Simulation summary

HSE06+SOC predicts that hole carriers in orthorhombic C2CuN3 (Cmcm) has an absolute Seebeck coefficient S(T = 600 K) at doping level N = 1e+18 cm⁻³ of 759 μV K⁻¹, an absolute Seebeck coefficient S(T = 600 K) at doping level N = 1e+19 cm⁻³ of 561 μV K⁻¹, an absolute Seebeck coefficient S(T = 600 K) at doping level N = 1e+20 cm⁻³ of 364 μV K⁻¹ and an absolute Seebeck coefficient S(T = 600 K) at doping level N = 1e+21 cm⁻³ of 177 μV K⁻¹.
r²SCAN+rVV10 gives rhombohedral NbS2 (R-3m) a number of 4d electrons per niobium atom in filled states of 4.0, a number of 3p electrons per sulfur atom in filled states of 4.4 and a sulfur 3p band centre (filled states only, Fermi level at zero) of -3.71 eV.
r²SCAN+rVV10 predicts that orthorhombic PtSe2 (Pbca) (remark: has imaginary modes; without LO-TO splitting) has an ω_max(Γ) of 267 cm-1.
PET-OMat-S (machine-learned potential) gives tetragonal Ag2SiTe4Zn (I-42m) a bulk elastic modulus of 40 GPa.
r2SCAN gives the W 4f core level of W2CoB2 (Immm) (reference: tungsten, in space group 229) a binding energy E_B (E_F = 0) of 31.59 eV, a ΔBE of 0.19 eV, an initial-state contribution to the core-level shift of 0.24 eV and a screening correction to the initial-state core-level shift of -0.05 eV.
HSE06+SOC predicts that hole carriers in monoclinic CaLa2O6Pt (P21/c) (remark: The holes are so heavy that they may hop rather than move in bands, which the calculation assumes) has an absolute Seebeck coefficient S(T = 300 K) at doping level N = 1e+18 cm⁻³ of 691 μV K⁻¹, an absolute Seebeck coefficient S(T = 300 K) at doping level N = 1e+19 cm⁻³ of 493 μV K⁻¹, an absolute Seebeck coefficient S(T = 300 K) at doping level N = 1e+20 cm⁻³ of 299 μV K⁻¹ and an absolute Seebeck coefficient S(T = 300 K) at doping level N = 1e+21 cm⁻³ of 127 μV K⁻¹.
r²SCAN+rVV10 gives monoclinic C10H14N2O6S2 (P21/c) a volume of 9.2 Å³ per atom.
r²SCAN+rVV10 predicts that orthorhombic C6H4Cu2N2S2 (Ama2) has a ⟨q_Bader⟩(Cu) of 0.60 e, a ⟨q_Bader⟩(C) of 0.24 e, a ⟨q_Bader⟩(N) of -1.37 e, a ⟨q_Bader⟩(H) of 0.09 e and a ⟨q_Bader⟩(S) of -0.12 e.
HSE06 gives tetragonal Cs2F7InV2 (I4/mmm) a calculated E_g (direct) of 2.86 eV.
r2SCAN gives monoclinic Bi10Mo3O24 (C2) an elastic stiffness constant C44 of 35.1 GPa, an elastic stiffness constant C55 of 30.2 GPa, an elastic stiffness constant C66 of 29.2 GPa, an elastic stiffness constant C15 of 10.2 GPa, an elastic stiffness constant C25 of -3.6 GPa and an elastic stiffness constant C35 of 1.6 GPa.
HSE06 gives orthorhombic AsB3O6 (P212121) a calculated electronic band gap of 6.86 eV.
r²SCAN+SOC gives C18H17N3 (P-1) a magnitude of the valence-band spin splitting of 0.00 meV, a valence-band spin-splitting constant of 0.00 eV Å, a conduction-electron spin splitting of 0.00 meV and a coefficient α of the linear-in-k spin splitting in the conduction band of 0.00 eV Å.
r2SCAN predicts that monoclinic AgCuIn2S4 (Pc) has a G of 20 GPa and a Young's modulus (Y) of 55 GPa.
r2SCAN gives cubic GaIrMgPd (F-43m) a formation energy per atom of -0.60 eV/atom.
r²SCAN+SOC predicts that tetragonal AsCuMn (P4/nmm) has a magnetocrystalline anisotropy K of -0.50 MJ/m³ and a MCA energy of -0.14 meV per magnetic atom.
r2SCAN predicts that monoclinic ClS2SbSr (C2/m) has a formation energy per atom of -1.46 eV/atom.
r2SCAN gives monoclinic O4Y2 (C2/m) a calculated electronic band gap of 4.36 eV.
r2SCAN predicts that tetragonal Mn3V2Zr (P4/mmm) has a net magnetic moment μ of 0.58 Bohr magnetons per atom.
r²SCAN+rVV10 shifted to the HSE06 gap predicts that trigonal H4S5Sr3 (P-3m1) has a refractive index n (λ → ∞) of 1.86, an ion-clamped dielectric constant of 3.46, an index of refraction n for 589 nm light of 1.91, a long-wavelength birefringence of 0.011, a birefringence at 589 nm of 0.021 and an Abbe coefficient of 24.
r2SCAN gives cubic Ru4Sc11(1 0 0) surface (Fm-3m) a surface energy σ of 1.56 J/m².
r²SCAN+rVV10 gives SrY2ZnO5 (P4/ncc) a formation energy per atom of -3.20 eV/atom.
r²SCAN+rVV10 predicts that monoclinic AmCl2S2 (C2/m) has an elastic stiffness constant C46 of -0.5 GPa.
r2SCAN gives monoclinic Fe2Sc3Si4 (C2/m) an elastic stiffness constant C11 of 191 GPa, an elastic stiffness constant C12 of 85.8 GPa, an elastic stiffness constant C13 of 42.0 GPa, an elastic stiffness constant C22 of 231 GPa, an elastic stiffness constant C23 of 57.8 GPa and an elastic stiffness constant C33 of 221 GPa.
r2SCAN predicts that cubic NiSc4Zn (F-43m) has a bare plasma frequency ω_pl of 1.31 eV, a Fermi velocity v_F (rms) of 1.10 ×10⁵ m/s, a resistivity–mean free path product (ρλ) of 35.6 ×10⁻¹⁶ Ω m² and a current spin polarization of -16 %.
r2SCAN gives Sr2PtCu3Ge4 (P-4m2) a L* (CIELAB colour) of 82, a redness (a*) of -2, a yellowness (b*) of 26 and a C*_ab of 26.
r2SCAN predicts that monoclinic N3O2Zr8 (C2/m) has a bulk elastic modulus of 187 GPa.
r2SCAN gives monoclinic H9Li2Re (Cm) a hole mass parallel to the c-axis of 3.1 m_e, a hole effective mass along the b axis of 7.8 m_e and a hole effective mass along a* of 27 m_e.
r2SCAN predicts that gamma-KNO3 (remark: signs depend on the cell's orientation) has an electronic EO coefficient r22^el of -1.15 pm/V, an electronic EO coefficient r13^el of 0.13 pm/V, an electronic EO coefficient r33^el of 0.23 pm/V and an electronic EO coefficient r51^el of 0.18 pm/V.
r2SCAN gives hexagonal Al3Si2Zr3 (P-62m) a L* (CIELAB colour) of 78, a redness (a*) of 2, a yellowness (b*) of 3 and a C*_ab of 4.
HISS+SOC predicts that tetragonal BaBiCdF(1 0 0) surface (P4/nmm) (6.9 Å film) has a calculated electronic band gap of 0.58 eV.
r²SCAN with HSE06's shift predicts that glassy Hf–Si–Zr–O (18 at.% Hf, 10.7 at.% Si, 4.7 at.% Zr and 66.7 at.% O) (remark: a learned potential made the glass) has a calculated E_Tauc of 5.514 eV and a real part of the refractive index at 633 nm of 1.932.
r²SCAN+rVV10 predicts that Li2AgIBr2 (Cmc21) has an E above hull of 58 meV/atom, an E_coh per atom of 2.99 eV/atom, a density of 4.05 g/cm^3 and a SOC-corrected formation energy of -1.181 eV/atom.